DFT results

DFT (r2SCAN) predicts that BaCaMg2In4 in R-3m, rhombohedral has an EFG Vzz (Ba) of 0.29 ×10²¹ V/m², an asymmetry parameter of the electric field gradient at Ba of 0.00, a magnitude of e²qQ/h at the Ba site of 1.65 MHz, a frequency of the uppermost Ba NQR line of 0.824 MHz, an EFG Vzz (Ca) of -0.95 ×10²¹ V/m² and an asymmetry parameter of the electric field gradient at Ca of 0.00.
DFT (r2SCAN) gives SnP3O9 in P-6c2, hexagonal an EFG Vzz (Sn) of -3.98 ×10²¹ V/m², an asymmetry parameter of the electric field gradient at Sn of 0.00, an EFG Vzz (P) of 6.20 ×10²¹ V/m² and an asymmetry parameter of the electric field gradient at P of 0.97.
DFT (r2SCAN) gives Ca2Ni4Ga3Sn in P-4m2 a N(EF) including spin-orbit coupling of 0.54 per eV per atom.
r²SCAN+U gives Ag3CrF6 in R-3c, rhombohedral a phonon free energy Fph(50 K) of 39 meV per atom, a phonon free energy Fph(100 K) of 34 meV per atom, a phonon free energy Fph(200 K) of 13 meV per atom, a phonon free energy Fph(298 K) of -17 meV per atom, a phonon free energy Fph(600 K) of -150 meV per atom and a phonon free energy Fph(1000 K) of -384 meV per atom.
r²SCAN+rVV10 gives AgSb2TeS3 in R-3m (remark: has imaginary modes; without LO-TO splitting) a highest optical phonon frequency at Γ of 306 cm^-1.
DFT (r2SCAN) predicts that SrPdRhO6 in P312, trigonal has an elastic stiffness constant C11 of 194 GPa, an elastic stiffness constant C12 of 104 GPa, an elastic stiffness constant C13 of 67.3 GPa, an elastic stiffness constant C33 of 106 GPa, an elastic stiffness constant C44 of 41.3 GPa and an elastic stiffness constant C15 of -13.2 GPa.
r²SCAN with HSE06 band edges gives As on Se's site in Ag2SiSe3 in P21/c (site 4e at 0.34 0.18 0.02) a trap level Et − Ev (0/-) of 0.71 eV and a trap depth Ec − Et (0/-) of 0.97 eV.
DFT (r2SCAN) predicts that Sc4MgSi2 in Pbcm, orthorhombic (remark: the magnetic order is undecided) has a magnetic moment of 0.00 μB/atom.
HSE06+SOC gives n-type carriers in RhAsS in Pca2_1, orthorhombic a 300 K Seebeck coefficient when doped to 1e+18 carriers per cubic centimeter of -534 μV K⁻¹, a 300 K Seebeck coefficient when doped to 1e+19 carriers per cubic centimeter of -341 μV K⁻¹, a 300 K Seebeck coefficient when doped to 1e+20 carriers per cubic centimeter of -177 μV K⁻¹ and a 300 K Seebeck coefficient when doped to 1e+21 carriers per cubic centimeter of -82 μV K⁻¹.
r²SCAN with HSE06 band edges gives Si on Al's site in Al4SnO7 in Pmn21 (site 4b at 0.12 0.17 0) a PL FWHM (300 K, hole capture, initial charge 0) of 0.65 eV.
DFT (r2SCAN) predicts that TaTiMoP3 in R3, rhombohedral has an enthalpy of formation of -0.99 eV/atom.
r²SCAN+rVV10 predicts that BaAu2GeSe2S2 in C2, monoclinic has an effective mass of electrons of 0.38 m_e.
LC-ωPBE predicts that CsLu7Se11 in Cmce, orthorhombic (lattice parameters and atomic positions from r2SCAN+rVV10) has a theoretical VBM–CBM gap of 6.78 eV.
DFT (r2SCAN) predicts that Nb4CP2 in P-62m, hexagonal has an imaginary part of the dielectric constant due to interband transitions at 0.5 eV of 82, an imaginary part of the dielectric constant due to interband transitions at 0.75 eV of 57, an imaginary part of the dielectric constant due to interband transitions at 1 eV of 35, an imaginary part of the dielectric constant due to interband transitions at 1.25 eV of 29, an imaginary part of the dielectric constant due to interband transitions at 1.5 eV of 27 and an imaginary part of the dielectric constant due to interband transitions at 2 eV of 25.
DFT (r2SCAN) predicts that Mg2MnN2 in C2/m, monoclinic has an energy above the hull (EAH) of 64 meV per atom, a cohesive energy of 3.99 eV/atom and a density ρ of 3.69 g/cc.
DFT (r2SCAN) predicts that half-Heusler TmPtSb (remark: 4f levels left out) has a dE_g/dP of 70.9 meV/GPa, a theoretical slope of Eg versus the natural logarithm of volume of -8.10 eV, a theoretical change in the smallest direct energy gap per unit volumetric strain of -8.10 eV and a B of 114 GPa.